formula & symmetry & case & method & remark & result \\
\hline
Ta₅Ge₃ & I4/mcm & neutral tantalum-site vacancy, Wyckoff 4c, x = 0, y = 0, z = 0, tantalum-rich & DFT-r2SCAN & - & formation energy before relaxation 2.40 eV; variation of the total magnetic moment 0.0 Bohr magnetons \\
ZrGeSi₄N₈ & I4̄ & - & DFT-PBEsol & doubtful: the cell is unstable against strain in DFT & c11 -630.2 GPa; c12 1145 GPa; c13 166.5 GPa; c33 178.4 GPa; c44 113.1 GPa \\
Cd₂ZnTe₂Se & Cmc2₁ & selenium-site vacancy & r2SCAN+rVV10 with HSE06 band edges & - & 0–0 transition energy for hole capture starting from charge state +1 0.91 eV; average phonon energy for hole capture in charge state +1 7 meV; classical barrier ΔEb for non-radiative hole capture in the +1 charge state 0.00 eV \\
RbGd₂CuS₄ & Cmcm & temp. 300 K & DFT-r2SCAN & - & frequency at 50% cumulative lattice thermal conductivity 45 cm-1; frequency at 90% cumulative lattice thermal conductivity 92 cm-1 \\
InZr2N2 & P4/nmm & - & DFT-r2SCAN & - & bulk modulus B 127 GPa \\
ordered WTe₁.₇₅S₀.₂₅ & Pm & (001) in-plane biaxial strain of +1.5%, no out-of-plane cell relaxation & r2SCAN+D3(BJ) & - & mean nearest-neighbour (NN) spacing 2.699 Å; distance from tungsten to the closest atom in its first coordination shell 2.519 Å; d_max from W to its first coordination shell 2.952 Å \\
Mg₂Cr₂O₇ & P1̄ & - & r2SCAN+U and HSE06 & - & ε(0) 8.7 \\
SrPu₂H₈ & C2/m & - & DFT-r2SCAN & - & computed band gap Eg 0.88 eV \\
KO₂I & C2/c & - & DFT-PBEsol & - & wavenumber of the lowest-lying optical phonon at the Brillouin zone centre (negative if imaginary) 32.07 cm-1; reflectance at 589 nm 14.75 %; RI at 589 nm 2.204; 589 nm extinction coefficient 0.275; RI at 193 nm 2.304; 193 nm extinction coefficient 0.749 \\
TbCrTeO₆ & P3̄1c & gap: HSE06, wavelength: 193, thickness: 500 & r2SCAN+U with independent particles and HSE06's gap, where absorption reaches 1 per μm & by direct transitions alone, 0.30 eV above the indirect gap & threshold energy hν for an absorption coefficient of 1 per micron 4.78 eV \\
Cs₅TlF₆ & C2/m & - & DFT-HSE06 & - & computed smallest direct gap 6.30 eV; computed band gap including spin-orbit coupling 5.80 eV; computed minimum direct band gap with spin-orbit coupling 5.80 eV \\
HfTa6Mo2 & C2/m & - & DFT-r2SCAN & - & density of states at the Fermi level 0.94 per eV per atom \\
TiNbN2 & Pmma & - & PET-OMat-S (machine-learned potential) & - & wavenumber of the lowest-lying optical phonon at the Brillouin zone centre (negative if imaginary) 181.7 cm-1 \\
CaNi2As2 & I4/mmm & - & DFT-r2SCAN & - & wavelength of the dip in R(λ) 420 nm; minimum reflectance of the dip 29 % \\
Y6P5Se & C2/m & - & DFT-r2SCAN & - & elastic tensor component C46 18.9 GPa \\
C₈H₁₆Cl₂CuHg₂N₈ & P1̄ & - & r2SCAN+rVV10 shifted to the HSE06 gap & - & real part of the refractive index at 589 nm with the electric field 46° off the a axis 1.66; real part of the refractive index at 589 nm with the electric field 28° off the b axis 1.66; refractive index at 11° from [001] at a wavelength of 589 nm 1.79 \\